According to DFT (LDA), VHf₂NbO₈ [Cmm2, #35] has a unit cell volume (Z = 2) of 272.3 Å³ and a volume per atom of 11.34 Å³.

According to r2SCAN0, MgHgPbSiP₄ [I-4, #82] has a unit cell volume of 371.1 Å³ and a number of formula units Z of 2.

At the DFT-r2SCAN level, B₂SbP [P-4m2, #115] shows a unit cell volume of 58.60 Å³ and a number of atoms in the cell of 4.

At the MACE-MPA-0+D3(BJ) (machine-learned potential) level, BaSrSb₄O₁₂ [P2/m, #10] shows a unit cell volume of 276.2 Å³ and a number of formula units Z of 1.

At the r2SCAN+rVV10 level, Zn2SnO4(CO2) [R-3m] shows a unit cell volume (hexagonal axes) of 401.4 Å³ and a number of atoms in the cell of 30.

At the r2SCAN+rVV10 level, Cm₃NCl₆ [P-1, #2] shows a unit cell volume of 504.8 Å³ and a number of atoms in the cell of 20.

At the DFT (LDA) level, SnO [Pca2₁, #29] shows a unit cell volume (Z = 4) of 140.0 Å³.

According to DFT-r2SCAN, Nb₃Mo₅ [Amm2, #38] has a unit cell volume of 262.7 Å³ and a number of formula units Z of 2.

According to PET-OMAD-S (machine-learned potential), Pb5C2Ge3 [R3m] has a unit cell volume (hexagonal axes) of 781.4 Å³ and a number of formula units Z of 3.

According to PET-OMat-S (machine-learned potential), MgSiAsP [I2₁2₁2₁, #24] has a unit cell volume (16 atoms) of 361.1 Å³.

According to DFT-r2SCAN, CaIn₂PbBr₆ [R3, #146] has a unit cell volume (hexagonal axes) of 1108 Å³ and a number of formula units Z of 3.

According to DFT-PBEsol, Pb₃SnTi₂O₉ [Cm, #8] has a unit cell volume of 385.1 Å³ and a number of formula units Z of 2.

According to DFT-PBEsol, Th₂NBiO [I-4m2, #119] has a unit cell volume of 210.8 Å³ and a number of formula units Z of 2.

According to DFT-HSE06, Cd₂InSbS₂ [Imm2, #44] has a unit cell volume of 343.3 Å³ and a number of atoms in the cell of 12.

According to rev-vdW-DF2, SnGeSe₂ [Pmn2₁, #31] has a unit cell volume of 202.5 Å³, a number of atoms in the cell of 8 and a volume per atom of 25.32 Å³.

According to MACE-MPA-0 (machine-learned potential), HfSc₂B₆ [P6/mmm, #191] has a unit cell volume of 89.89 Å³ and a number of atoms in the cell of 9.

At the r2SCAN+rVV10 level, ClO₂F [Cm, #8] shows a unit cell volume of 127.0 Å³ and a number of formula units Z of 2.

According to PET-OMat-S (machine-learned potential), Cd₄HgS₄Te [Imm2, #44] has a unit cell volume of 563.7 Å³ and a number of formula units Z of 2.

According to r2SCAN+rVV10, Mg₄AlSbTe₄ [I-4, #82] has a unit cell volume of 654.4 Å³, a number of formula units Z of 2 and a volume per atom of 32.72 Å³.

At the r2SCAN+D3(BJ) level, HfMoO₅ [C2/c, #15] shows a unit cell volume (Z = 4) of 433.3 Å³.

According to MS2, NaSrSb [F-43m] has a unit cell volume (Z = 4) of 441.2 Å³.

At the DFT-r2SCAN level, Cd2SeS [P3m1] shows a unit cell volume of 108.2 Å³ and a number of formula units Z of 1.

According to DFT-PBE, Ba₂GeS₄ [Ama2, #40] has a unit cell volume (Z = 4) of 833.6 Å³.

At the DFT (LDA) level, Ga₄PAs₃ [I-42m, #121] shows a unit cell volume of 347.7 Å³ and a number of formula units Z of 2.